Calculated properties

Crystal & Space group & System & Method & Remark & Result & experiment \\
\hline
Rb4CrS4 & P42/nmc & - & r2SCAN+rVV10 & - & saturation magnetization 0.082 T & - \\
Al9Ni3Gd & R32, no. 155 & - & r2SCAN & - & bulk modulus B0 113 GPa & - \\
Zn2Hg2SeTe3 & P3m1 & -0.8% biaxial strain in the (10-10) plane & HISS & - & calculated direct band gap 0.664 eV; energy relative to the unstrained structure 1.171 meV atom⁻¹; average of the two in-plane principal stresses (tension taken as positive) -0.755 GPa & - \\
ordered MgSe0.75S0.25 & Pmn21, no. 31 & - & r2SCAN+rVV10 & - & Pugh ratio (K/G) 3.03; longitudinal sound velocity 5.03 km/s; S-wave velocity VS 2.41 km/s; average acoustic velocity 2.71 km/s; Debye temperature 275 K; κ_min 0.64 W/m·K & - \\
UMg2Tl2Se6 & C2/m, no. 12 & - & r2SCAN+rVV10 & - & main component Vzz of the EFG tensor at Tl -7.23 ×10²¹ V/m²; asymmetry parameter η of the Tl EFG tensor 0.19; main component Vzz of the EFG tensor at Mg 0.014 ×10²¹ V/m²; asymmetry parameter η of the Mg EFG tensor 0.61; magnitude of CQ(Mg) 0.065 MHz; highest pure quadrupole resonance frequency of magnesium 0.018 MHz & - \\
ordered Cd0.75Zn0.25Se & P-43m, no. 215 & Se-on-Zn antisite (Se_Zn), under the most favorable growth conditions for the defect & r2SCAN+rVV10 with HSE06 band edges & further charges may be stable & formation energy with the Fermi level at midgap 1.55 eV & - \\
Tl2KRbBr4 & P2/m, no. 10 & - & r2SCAN+rVV10 & - & Tl 6p PDOS per atom integrated over occupied states 0.8; Br 4p PDOS per atom integrated over occupied states 5.6; bromine 4p band centre (filled states only, valence band top at zero) -1.33 eV & - \\
Cr2BaRb2O8 & R-3m, no. 166 & neutral Rb vacancy (V_Rb), Rb-rich growth conditions & r2SCAN & - & E_f (unrelaxed) 6.09 eV; net moment change 1 μB & - \\
Cu2ZnSnS3Se & P1 & - & r2SCAN & - & formation energy -0.56 eV/atom & - \\
Al2CuAgS4 & I-42m, no. 121 & - & r2SCAN & - & averaged Ag self-IFC 59 N/m; averaged Cu self-IFC 59 N/m; averaged Al self-IFC 189 N/m; averaged S self-IFC 162 N/m & - \\
VCa3N3 & Cmcm, no. 63 & - & r2SCAN & - & electron m* (∥ c) 0.80 mₑ; me* along a 1.3 mₑ; b-axis electron effective mass 1.4 mₑ & - \\
Li3Mg(CO3)(PO4) & P21 & - & r2SCAN shifted to the HSE06 gap & - & direct absorption onset at α = 1 μm⁻¹ 7.66 eV; calculated optical absorption onset relative to Eg 0.17 eV; direct absorption onset at α = 10 μm⁻¹ 8.08 eV; direct optical absorption coefficient α at λ = 589 nm 0.00 per μm; photovoltaic efficiency limit of a 0.5 μm film from direct optical transitions 0.0 % & - \\
TlTh & Pbcm, no. 57 & - & r2SCAN & - & bare intraband plasma frequency ħω_p 1.89 eV; lowest of the three principal unscreened plasma energies 1.32 eV; first (lowest) plasmon energy 12.31 eV; LSPR quality factor −ε′/ε″ (λ = 633 nm) 0.24; solar absorptivity of the opaque material 39 %; luminous transmittance of a 10 nm thick film 21 % & - \\
GaInAu2Te4 & I-4, no. 82 & - & r2SCAN+rVV10 & - & asymmetry parameter η of the Te EFG tensor 0.82 & - \\
LaPdAsO & P4/nmm & - & r2SCAN & - & real part ε1 of the complex permittivity for 633 nm light 7.4; ε″(633 nm) 0.72 & - \\
Sc2SrF8 & C2/m, no. 12 & F vacancy (V_F), on the 4i (0.39, 0, 0.22) site & r2SCAN with HSE06 band edges & - & ZPL position for hole capture by a center of charge 0 7.03 eV; reorganization energy for hole capture by the q = 0 defect 1.74 eV; mean energy of the phonons coupled to hole capture by a centre of charge 0 46 meV; lower limit of the Huang-Rhys parameter for hole capture at q = 0 38.0; classical hole capture barrier from the configuration coordinate diagram (initial charge 0) 4.01 eV; luminescence band maximum for radiative capture of a hole by the defect with charge 0 5.29 eV & - \\
YMg (100) [Pm-3m] on Ca3Ti2O7 (100) [Cmc21] & - & - & r2SCAN+rVV10 & - & shortest interatomic distance across the interface 2.13 Å; interface dipole 1.49 eV & - \\
AgCrP2S6 & P2/c & - & r2SCAN with spin–orbit coupling & - & magnetic anisotropy energy density 0.0030 MJ/m³; MCA energy 0.0038 meV per magnetic atom & - \\
hexagonal Pd2Ge & P-62m & - & r2SCAN with spin–orbit coupling & The undoped crystal's own electrons and holes change the coefficient by 10 μV/K or more up to 10²¹ per cm³ at 300 K, up to 10²¹ at 600 K and up to 10²¹ at 900 K, and the second set's often at heavier doping and lower temperature too. Those values hang on the overlap, and on giving electrons and holes the same relaxation time. HSE06 gives these bands no gap & ratio of a-axis electrical conductivity to relaxation time at 300 K without doping 410 ×10¹⁸ per Ω m s; ratio of a-axis electrical conductivity to relaxation time at 600 K without doping 410 ×10¹⁸ per Ω m s; ratio of a-axis electrical conductivity to relaxation time at 900 K without doping 410 ×10¹⁸ per Ω m s; intrinsic electrical conductivity in the c direction divided by the relaxation time at 300 K 590 ×10¹⁸ per Ω m s; intrinsic electrical conductivity in the c direction divided by the relaxation time at 600 K 590 ×10¹⁸ per Ω m s; intrinsic electrical conductivity in the c direction divided by the relaxation time at 900 K 580 ×10¹⁸ per Ω m s & - \\
CdBaP2O7 & P-1, no. 2 & - & r2SCAN & - & ⟨q_Bader⟩(Ba) 1.71 e; ⟨q_Bader⟩(Cd) 1.44 e; ⟨q_Bader⟩(P) 3.86 e; ⟨q_Bader⟩(O) -1.55 e & - \\
BaB2GeO6 & R-3, no. 148 & S-for-O substitution (S_O), 1/24 substitution & vdW-DF-cx & - & calculated largest gap near EF 3.510 eV; calculated E_LUMO − E_HOMO 3.510 eV & - \\
PdHo5Sb2 & Pnma, no. 62 & - & r2SCAN+rVV10 & - & total spin moment without the 4f contribution (with SOC) 0.89 μB per formula unit & - \\
CaPd2P2 & I4/mmm & - & r2SCAN & - & formation energy -0.93 eV/atom & - \\
ZrK2F6 & Cmcm, no. 63 & - & r2SCAN & - & energy above hull (E_hull) 0.0 meV atom⁻¹; atomisation energy per atom 5.10 eV/atom; mass per unit volume 3.64 g cm⁻³ & density = 3.58 g/cm³ (orthorhombic) \\